Crystal	Space group	Theory	Result
Y$_{3}$RhPt$_{2}$Ga$_{2}$Sn	No. 38	r²SCAN	unscreened plasma energy of free electrons 3.77 eV; least unscreened plasma energy over polarisations 3.01 eV; lowest plasmon 14.67 eV; sunlight absorbed by an opaque piece 48 %; daylight through a 10 nm film 25 %; width of hyperbolic range 0.00 eV
Ti4VH10	I4/m	r²SCAN	unscreened plasma energy of free electrons 2.72 eV; least unscreened plasma energy over polarisations 2.62 eV; lowest plasmon 12.57 eV; plasmonic quality −ε1/ε2 at 633 nm 0.20; sunlight absorbed by an opaque piece 44 %; daylight through a 10 nm film 29 %
AgZnGa$_{3}$	No. 63	r²SCAN	unscreened plasma energy of free electrons 6.07 eV; least unscreened plasma energy over polarisations 5.09 eV; lowest plasmon 12.87 eV; plasmonic quality −ε1/ε2 at 633 nm 0.71; sunlight absorbed by an opaque piece 23 %; daylight through a 10 nm film 10 %
YRu$_{2}$IrC	No. 123	r²SCAN	unscreened plasma energy of free electrons 4.47 eV; least unscreened plasma energy over polarisations 3.97 eV; lowest plasmon 13.53 eV; sunlight absorbed by an opaque piece 49 %; daylight through a 10 nm film 18 %; width of hyperbolic range 0.00 eV
antiperovskite La$_{3}$AlN	-	r2SCAN+rVV10	unscreened plasma energy of free electrons 3.37 eV; lowest plasmon 11.43 eV; plasmonic quality −ε1/ε2 at 633 nm 0.47; sunlight absorbed by an opaque piece 45 %; daylight through a 10 nm film 32 %; mean interband ε2 from 800 to 2500 nm 22
Sr$_{2}$Pt$_{3}$Ga$_{4}$Ge	No. 115	r²SCAN	unscreened plasma energy of free electrons 4.70 eV; least unscreened plasma energy over polarisations 2.31 eV; lowest plasmon 13.07 eV; plasmonic quality −ε1/ε2 at 633 nm 0.50; sunlight absorbed by an opaque piece 34 %; daylight through a 10 nm film 27 %
La2PTe	R-3m	r2SCAN+rVV10	unscreened plasma energy of free electrons 3.50 eV; least unscreened plasma energy over polarisations 2.76 eV; lowest plasmon 1.45 eV; width of clear window above plasmon 0.00 eV; sunlight absorbed by an opaque piece 65 %; daylight through a 10 nm film 63 %
Sc$_{3}$Sb$_{2}$S	No. 164	r²SCAN	unscreened plasma energy of free electrons 3.23 eV; least unscreened plasma energy over polarisations 2.18 eV; lowest plasmon 16.89 eV; sunlight absorbed by an opaque piece 56 %; daylight through a 10 nm film 34 %; width of hyperbolic range 0.13 eV
Ti$_{5}$Sn$_{3}$Si	No. 193	r²SCAN	unscreened plasma energy of free electrons 2.65 eV; least unscreened plasma energy over polarisations 2.10 eV; lowest plasmon 16.90 eV; sunlight absorbed by an opaque piece 47 %; daylight through a 10 nm film 29 %; width of hyperbolic range 0.00 eV
Ba3Ag2In4	C2/m	r²SCAN	unscreened plasma energy of free electrons 2.74 eV; least unscreened plasma energy over polarisations 2.13 eV; lowest plasmon 9.77 eV; plasmonic quality −ε1/ε2 at 633 nm 0.33; sunlight absorbed by an opaque piece 45 %; daylight through a 10 nm film 34 %
SrNiPdIn$_{5}$	No. 44	r²SCAN	unscreened plasma energy of free electrons 4.53 eV; least unscreened plasma energy over polarisations 4.04 eV; lowest plasmon 11.50 eV; plasmonic quality −ε1/ε2 at 633 nm 0.39; sunlight absorbed by an opaque piece 35 %; daylight through a 10 nm film 23 %
TaMo6	C2/m	r²SCAN	unscreened plasma energy of free electrons 7.34 eV; least unscreened plasma energy over polarisations 7.22 eV; lowest plasmon 11.08 eV; plasmonic quality −ε1/ε2 at 633 nm 0.01; sunlight absorbed by an opaque piece 34 %; daylight through a 10 nm film 15 %
Nb$_{4}$AuGeC$_{2}$	No. 187	r²SCAN	unscreened plasma energy of free electrons 3.59 eV; least unscreened plasma energy over polarisations 2.79 eV; lowest plasmon 19.26 eV; plasmonic quality −ε1/ε2 at 633 nm 0.06; sunlight absorbed by an opaque piece 41 %; daylight through a 10 nm film 26 %
Mg$_{8}$Pt$_{2}$Zn	No. 71	r²SCAN	unscreened plasma energy of free electrons 5.50 eV; least unscreened plasma energy over polarisations 4.71 eV; lowest plasmon 12.21 eV; plasmonic quality −ε1/ε2 at 633 nm 0.67; sunlight absorbed by an opaque piece 26 %; daylight through a 10 nm film 23 %
La$_{2}$SnSi$_{2}$	No. 65	r²SCAN	unscreened plasma energy of free electrons 3.84 eV; least unscreened plasma energy over polarisations 3.38 eV; lowest plasmon 14.06 eV; plasmonic quality −ε1/ε2 at 633 nm 0.08; sunlight absorbed by an opaque piece 44 %; daylight through a 10 nm film 23 %
La$_{2}$Au$_{4}$Zn$_{3}$In	No. 115	r²SCAN	unscreened plasma energy of free electrons 4.35 eV; least unscreened plasma energy over polarisations 3.34 eV; lowest plasmon 11.04 eV; plasmonic quality −ε1/ε2 at 633 nm 0.79; sunlight absorbed by an opaque piece 33 %; daylight through a 10 nm film 37 %
BaRhZn	No. 187	r²SCAN	unscreened plasma energy of free electrons 3.99 eV; least unscreened plasma energy over polarisations 2.46 eV; lowest plasmon 5.78 eV; sunlight absorbed by an opaque piece 48 %; daylight through a 10 nm film 27 %; width of hyperbolic range 0.10 eV
MnNiRuAl	No. 216	r²SCAN	unscreened plasma energy of free electrons 1.95 eV; lowest plasmon 17.50 eV; sunlight absorbed by an opaque piece 45 %; daylight through a 10 nm film 20 %; mean interband ε2 from 800 to 2500 nm 29
Ti$_{8}$FeAu$_{3}$	No. 123	r²SCAN	unscreened plasma energy of free electrons 3.16 eV; least unscreened plasma energy over polarisations 2.11 eV; lowest plasmon 13.11 eV; sunlight absorbed by an opaque piece 40 %; daylight through a 10 nm film 16 %; width of hyperbolic range 0.00 eV
CaAuZnAl$_{2}$	No. 107	r²SCAN	unscreened plasma energy of free electrons 6.35 eV; least unscreened plasma energy over polarisations 6.13 eV; lowest plasmon 12.72 eV; plasmonic quality −ε1/ε2 at 633 nm 0.32; sunlight absorbed by an opaque piece 33 %; daylight through a 10 nm film 26 %
La$_{6}$In$_{5}$Sn	No. 71	r²SCAN	unscreened plasma energy of free electrons 2.84 eV; least unscreened plasma energy over polarisations 2.62 eV; lowest plasmon 11.68 eV; plasmonic quality −ε1/ε2 at 633 nm 0.31; sunlight absorbed by an opaque piece 38 %; daylight through a 10 nm film 23 %
Y5In2Ge2	Cmce	r²SCAN	unscreened plasma energy of free electrons 2.21 eV; least unscreened plasma energy over polarisations 1.83 eV; lowest plasmon 13.53 eV; sunlight absorbed by an opaque piece 48 %; daylight through a 10 nm film 34 %; width of hyperbolic range 0.00 eV
Y$_{3}$Pd$_{2}$CuAl$_{3}$	No. 189	r²SCAN	unscreened plasma energy of free electrons 4.02 eV; least unscreened plasma energy over polarisations 3.62 eV; lowest plasmon 13.70 eV; plasmonic quality −ε1/ε2 at 633 nm 0.15; sunlight absorbed by an opaque piece 41 %; daylight through a 10 nm film 26 %
LaCu$_{2}$Zn$_{3}$	No. 191	r²SCAN	unscreened plasma energy of free electrons 5.17 eV; least unscreened plasma energy over polarisations 4.99 eV; lowest plasmon 12.64 eV; plasmonic quality −ε1/ε2 at 633 nm 0.54; sunlight absorbed by an opaque piece 34 %; daylight through a 10 nm film 29 %